Calculated properties

[AMSET without the carriers' screening of phonons (r²SCAN's bands fitted to HSE06's, with spin-orbit coupling)] In2AlP3 (I-4m2): POP share of the total electron scattering rate at 900 K (pure crystal) = 92 %, AMSET peak σS² along the most favourable axis divided by σS² along the least favourable axis at equal n-type doping and 900 K = 2.3, maximum n-type power factor along the best axis at 900 K (AMSET) = 52.3 μW/(cm K²), AMSET n-type conductivity at 900 K for n = 10¹⁹ cm⁻³ = 107 S/cm, AMSET carrier mobility at an n-type doping level of 10¹⁹ cm⁻³ and T = 900 K = 67 cm² V⁻¹ s⁻¹
[r2SCAN meta-GGA] TaGd6O12 (R-3) (remark: doubtful: it includes the strain energy of another functional's geometry): heat of formation = -3.61 eV per atom
[DFT (PBEsol)] RhNa2 (Fm-3m): near-Fermi-level density of states (DOS, window half-width ≈ 0.2 eV) = 2.085 states/eV per atom, mean Fermi velocity ⟨vF⟩ = 1.182 10⁵ m/s, spin polarization near the Fermi level = -69.71 %, largest on-site spin moment = 0.676 μ_B
[PBEsol0] Zn2Pb4N2AsP (Pm): computed minimum vertical band gap = 1.268 eV
[r²SCAN+rVV10] Nb5Se8 (C2/m): magnetic moment per atom = 0.00 Bohr magnetons per atom
[r2SCAN meta-GGA] Ca5B4SeO14 (P4/mnc): calculated density = 3.46 g/cm^3, energy relative to competing phases = 81 meV/atom, cohesive energy of the solid = 5.90 eV per atom
[r²SCAN+rVV10] C10H10Br2O2 (Cc): ΔE_hull = 245 meV/atom, cohesive energy of the solid = 4.70 eV per atom, calculated density = 2.07 g/cm^3
[r2SCAN meta-GGA] CaZn2P2O8 (P-1), (010) facet, top layer O, then Zn: surface energy σ = 0.53 J/m^2
[r²SCAN+U+rVV10] VS2F5 (P1): nearest-neighbour V–F distance = 1.74 angstrom, nearest-neighbour S–F distance = 1.81 angstrom, dNN(S–S) = 1.86 angstrom
[r²SCAN+rVV10] Bi4SnCa2 (I4/mmm): ħω_p = 6.49 eV, rms Fermi velocity ⟨v_F²⟩^(1/2) = 10.5 ×10⁵ m/s, electrical resistivity times electron MFP = 13.0 ×10⁻¹⁶ Ω m², lowest Drude plasma frequency = 4.36 eV, maximum Drude plasma frequency = 7.33 eV, resistivity scaling figure of merit ρλ for the best axis = 10.6 ×10⁻¹⁶ Ω m²
[r2SCAN meta-GGA] Ag4Ca2SrBa (R-3m): interband ε2 averaged over 800–2500 nm = 15
[r²SCAN+rVV10] Y4Sb3S (Cmmm): reflectance at a wavelength of 450 nm = 36 %, reflectance at a wavelength of 550 nm = 36 %, reflectance at a wavelength of 633 nm = 35 %, reflectance at a wavelength of 650 nm = 35 %
[r2SCAN meta-GGA] InPt (C2/m): rigidity modulus = 48.5 GPa, Young modulus = 131 GPa, negative ratio of transverse to axial strain = 0.35, calculated density = 13.7 g/cm^3, bulk modulus = 145 GPa, Ranganathan–Ostoja-Starzewski anisotropy index = 0.15
[r²SCAN+rVV10] NpCs2O2Cl4 (C2/m): electron effective mass = 8.50 m₀
[Boltzmann equation in PBEsol] ScBi3O6 (R-3), temperature: 300: average phonon linewidth-to-frequency ratio at 300 K from the Boltzmann transport equation with PBEsol = 9.22 %
[r2SCAN meta-GGA] Sn2Mg2Ca2Ba (R-3m): mean Bader atomic volume of barium = 32.9 Å3, mean Bader atomic volume of calcium = 16.4 Å3, mean Bader atomic volume of magnesium = 15.4 Å3, mean Bader atomic volume of tin = 60.8 Å3
[r²SCAN+rVV10] Ge2O3 (R-3), temperature: 600 K: cutoff frequency for 50% of the phonon heat transport in 100 nm grains = 74 cm^-1, cutoff frequency for 90% of the phonon heat transport in 100 nm grains = 182 cm^-1
[r²SCAN+rVV10] Bi4ZnLa2 (P-4m2), (112) facet: workfunction = 4.08 eV
[r2SCAN meta-GGA] Pt4B (R-3m): reflectance at a wavelength of 450 nm = 55 %, reflectance at a wavelength of 550 nm = 57 %, reflectance at a wavelength of 633 nm = 68 %, reflectance at a wavelength of 650 nm = 70 %
[r2SCAN meta-GGA] Rh6BaSb4 (P-6m2): rigidity modulus = 53.5 GPa, Young modulus = 143 GPa, negative ratio of transverse to axial strain = 0.34, calculated density = 9.95 g/cm^3, bulk modulus = 149 GPa, Ranganathan–Ostoja-Starzewski anisotropy index = 0.02
[r2SCAN meta-GGA] RhSc2 (I4/mcm): bulk modulus = 96.6 GPa
[r²SCAN+U] Cu3B7O13I boracite: ΔE_hull = 12 meV/atom, calculated density = 4.61 g/cm^3, E_form (SOC) = -2.142 eV per atom; vs observed: density 4.608 g/cm³ (cubic boracite, X-ray density, X-ray diffraction)
[r2SCAN meta-GGA] SnAg3F7 (Cm): single-crystal elastic constant C11 = 84.5 GPa, single-crystal elastic constant C12 = 58.5 GPa, single-crystal elastic constant C13 = 53.7 GPa, single-crystal elastic constant C22 = 67.7 GPa, single-crystal elastic constant C23 = 62.6 GPa, single-crystal elastic constant C33 = 80.8 GPa
[DD-RSH-CAM] rutile TiO2, aluminum-for-titanium substitution (AlTi): (0/-1) CTL above the VBM = 1.00 eV, (0/-1) CTL below the CBM = 3.07 eV
[r2SCAN meta-GGA] half-Heusler NiMgSb (F-43m): computed Eg^SOC = 0.00 eV
[HSE06 hybrid DFT] KC4O3SF9 (P-1): computed band gap of the monolayer = 7.60 eV
[r2SCAN meta-GGA] AlZr2ScN (P4/mmm): maximum ρλ over the transport axes = 15.8 ×10⁻¹⁶ Ω m²
[r2SCAN meta-GGA] CrHoO4Br (C2/m): hole eff. mass (c direction) = 0.31 m₀
[vdW-DF2] BiOsBa2O6 (R-3) (remark: not the ground state): electron effective mass = 0.49 m₀
[HSE06 hybrid DFT] AuMo4C2As (P-6m2), lattice parameters set to Ta4AuC2As values: near-Fermi-level density of states (DOS, window half-width ≈ 0.2 eV) = 0.474 states/eV per atom
[r²SCAN+rVV10] MoHf2Se3Te3 (P3m1): V/N = 26.1 Å³ per atom
[r2SCAN meta-GGA] alpha-quartz SiO2 (P3221), Hf on Si's site next to a vacancy of O (remark: Hf_Si–v_O(+2) may not be converged): metastable (+2/+1) CTL above the VBM = 3.01 eV